DFT results

Crystal & Symmetry & Functional & Result \\
\hline
CaHgCl$_3$ & R3c, #161 & PET-MAD-S 1.6 (machine-learned potential) & unit cell volume (hexagonal axes, 30 atoms) 855.8 Å³ \\
Tl$_2$Cu$_2$SiS$_4$ & C2/c, #15 & r2SCAN+rVV10 & unit cell volume 843.5 Å³; number of atoms in the cell 36 \\
ScZnAlSn & Pmmm, #47 & SevenNet-l3i5 (machine-learned potential) & unit cell volume 76.17 Å³; number of formula units Z 1 \\
RhCoRu2Ni2 & Cm & MACE-MPA-0 (machine-learned potential) & unit cell volume 301.5 Å³; number of formula units Z 4 \\
Sc$_3$O & P6$_3$/mcm, #193 & r2SCAN & unit cell volume (8 atoms) 146.6 Å³ \\
Co$_2$PtPdSi$_2$ & P$\bar{4}$m2, #115 & PBEsol & unit cell volume 80.74 Å³; number of atoms in the cell 6; volume per atom 13.46 Å³ \\
Cs2KRbPt2C4 & Cm & HSE12+SOC & unit cell volume 551.8 Å³; number of formula units Z 2; volume per atom 27.59 Å³ \\
Ca4PAsBr2 & P2/m & mBEEF & unit cell volume 228.7 Å³; number of atoms in the cell 8 \\
Sc4InYN6 & Cm & PET-OMAD-S (machine-learned potential) & unit cell volume (Z = 2) 285.6 Å³ \\
MgCdZnSe3 & Cm & LDA & unit cell volume (12 atoms) 296.4 Å³; volume per atom 24.70 Å³ \\
ZnBiP & P3m1, #156 & HSE12 & unit cell volume 63.85 Å³; number of formula units Z 1; volume per atom 21.28 Å³ \\
antiferrodistortive SrTiO$_3$ & - & PET-OMat-S (machine-learned potential) & unit cell volume 244.7 Å³; number of formula units Z 4; volume per atom 12.23 Å³ \\
HfTi$_2$GeO$_8$ & Immm, #71 & PBEsol & unit cell volume 255.5 Å³; number of atoms in the cell 24 \\
Ti2NbNi3Cu3Al3 & Imm2 & r2SCAN & unit cell volume 314.3 Å³; number of formula units Z 2; volume per atom 13.10 Å³ \\
Ca$_2$AuGe$_2$ & C2/m, #12 & PET-MAD-S 1.6 (machine-learned potential) & unit cell volume 456.3 Å³; number of atoms in the cell 20; volume per atom 22.82 Å³ \\
zinc-blende InSb & F$\bar{4}$3m, #216 & PBEsol & unit cell volume 285.2 Å³; number of atoms in the cell 8 \\